Simulation summary

1. Pb2ZrNbO6 (P4/mmm, tetragonal): SevenNet-l3i5 (machine-learned potential) cell volume V (Z = 1) 144.3 Å³
2. EuNi3N3 (C2/c, monoclinic): r2SCAN cell volume V 352.8 Å³, number of atoms in the cell 28
3. C15 CaPt2 (Fd-3m, cubic): PET-OMat-S (machine-learned potential) cell volume V 457.7 Å³, number of formula units Z 8
4. MgCd2S2Te (P3m1, trigonal): SevenNet-l3i5 (machine-learned potential) cell volume V (Z = 1) 170.0 Å³
5. cubic perovskite SrTaO3: PBEsol cell volume V 65.10 Å³, number of atoms in the cell 5, volume per atom 13.02 Å³
6. SiTeSe (I212121, orthorhombic): r²SCAN+rVV10 cell volume V 353.8 Å³, number of formula units Z 4
7. Ca6Au2Sn7 (C2/m, monoclinic): r2SCAN cell volume V (30 atoms) 836.1 Å³, volume per atom 27.87 Å³
8. GaTiSbO6 (Pbcn, orthorhombic): r²SCAN+rVV10 cell volume V (Z = 4) 375.5 Å³, volume per atom 10.43 Å³
9. La6In3PSe2 (C2/m): r2SCAN cell volume V 758.7 Å³, number of formula units Z 2, volume per atom 31.61 Å³
10. K2MgZrS4 (P2/m, monoclinic): PBEsol cell volume V 180.0 Å³, number of formula units Z 1, volume per atom 22.50 Å³
11. Mg2Hg2ZnTe5 (R3m): r2SCAN cell volume V (hexagonal axes, 30 atoms) 1002 Å³, volume per atom 33.39 Å³
12. Li2CuAs (Fm-3m, cubic): r²SCAN+D3(BJ) cell volume V 206.9 Å³, number of atoms in the cell 16, volume per atom 12.93 Å³
13. SrLaFeTiO6 (F-43m, cubic): r²SCAN+U cell volume V (Z = 4) 482.4 Å³
14. ZrHfCN (R3m, rhombohedral): SevenNet-l3i5 (machine-learned potential) cell volume V (hexagonal axes, 12 atoms) 149.2 Å³
15. LuOBr (P4/nmm, tetragonal): r²SCAN+rVV10 cell volume V (6 atoms) 116.3 Å³
16. TiRuNi3In3 (Amm2, orthorhombic): PBEsol cell volume V 237.3 Å³, number of formula units Z 2
17. Ba35PtO36 (Amm2, orthorhombic): r2SCAN cell volume V 2940 Å³, number of formula units Z 2
18. RuCoGa2 (P4/mmm): PET-OMat-S (machine-learned potential) cell volume V 52.21 Å³, number of atoms in the cell 4
19. CeRuCo (Imma): PBEsol cell volume V (Z = 4) 189.0 Å³, volume per atom 15.75 Å³
20. BaSrHfSnO6 (F-43m, cubic): r²SCAN+rVV10 cell volume V 555.2 Å³, number of atoms in the cell 40, volume per atom 13.88 Å³
21. GeCo (Pm-3m, cubic): PBE cell volume V 25.11 Å³, number of formula units Z 1, volume per atom 12.56 Å³
22. Mo6GeSi (Pm-3, cubic): HSE03 cell volume V 116.7 Å³, number of formula units Z 1
23. BaCeAc3O7 (R3m, rhombohedral): r2SCAN cell volume V (hexagonal axes) 660.2 Å³, number of formula units Z 3, volume per atom 18.34 Å³
24. InGaAsP (Cc): PET-OMAD-S (machine-learned potential) cell volume V 382.4 Å³, number of formula units Z 4
25. Zn2HfSnO6 (P21/c, monoclinic): r2SCAN cell volume V (Z = 2) 222.6 Å³
26. RbLiS (P-6m2, hexagonal): MS2 cell volume V (Z = 1) 74.41 Å³
27. CoMnN2 (I-42d, tetragonal): r2SCAN cell volume V 164.0 Å³, number of formula units Z 4
28. MgAl2GeP4 (Pmn21, orthorhombic): r2SCAN cell volume V 340.8 Å³, number of atoms in the cell 16, volume per atom 21.30 Å³
29. AgGaSiSe4 (I-4, tetragonal): r2SCAN cell volume V (Z = 2) 347.5 Å³
30. Mn2CoSn3 (Cmmm, orthorhombic): r2SCAN (remark: doubtful) cell volume V (Z = 2) 231.4 Å³
31. FeCu4SeS3 (Cm, monoclinic): MACE-MPA-0 (machine-learned potential) cell volume V (18 atoms) 315.7 Å³
32. CoTaS4 (P21/m, monoclinic): r²SCAN+rVV10 cell volume V 219.8 Å³, number of formula units Z 2